Simulation summary

Calculations on InAlO₃ in Pm3̄m, cubic with PBE yield a volume of the unit cell of 51.34 Å³ and a number of formula units Z of 1.